Calculated properties

| Formula | Symmetry | Case | Functional | Result |
|---|---|---|---|---|
| Y6Sb3TeSe2 | C2/m | antimony-121 Mössbauer spectra | r2SCAN+rVV10 | mean isomer shift against InSb 1.68 mm/s |
| NbCo5 | F-43m | - | r2SCAN | density 8.94 g/cm³; cohesive energy 5.01 eV/atom; states at Fermi level 0.93 per eV per atom |
| Sr2RuSbO6 | P21/c | - | r2SCAN | quadrupole coupling size (Ru) 188 MHz; highest NQR line (Ru) 54.9 MHz; field gradient Vzz (Sb) -4.20 ×10²¹ V/m²; field gradient's asymmetry (Sb) 0.25; quadrupole coupling size (Sb) 55.1 MHz; highest NQR line (Sb) 16.3 MHz |
| Li2PbRh2O6 | C2/m | - | r2SCAN | field gradient Vzz (Li) -0.153 ×10²¹ V/m²; field gradient's asymmetry (Li) 0.95; quadrupole coupling size (Li) 0.148 MHz; highest NQR line (Li) 0.084 MHz; field gradient Vzz (Pb) 27.7 ×10²¹ V/m²; field gradient's asymmetry (Pb) 0.79 |
| Na3B3O5(OH)2 | Pnma | at 300 kelvin | r2SCAN | median speed (heat carriers) 3.1 km/s |
| MnCo2Al3 | P4/mmm | (110)-oriented surface, 6.0 Å thick film | PBEsol | density of states within about 0.2 eV of the Fermi level 0.791 states/eV per atom; spin polarisation near the Fermi level -19.87 %; largest spin moment on one atom 2.960 μB |
| La2MnPd9 | P4/mmm | - | r2SCAN | log moment slope with log volume 0.20; hydrostatic bulk modulus 128 GPa |
| TiNb2Sn | P42/mmc | - | r2SCAN | electrons per atom (filled shells, Ti 3d) 2.9; band centre from the Fermi level (filled shells, Ti 3d) -1.25 eV; electrons per atom (filled shells, Nb 4d) 4.4; band centre from the Fermi level (filled shells, Nb 4d) -1.80 eV; electrons per atom (filled shells, Sn 5s) 1.2; band centre from the Fermi level (filled shells, Sn 5s) -8.31 eV |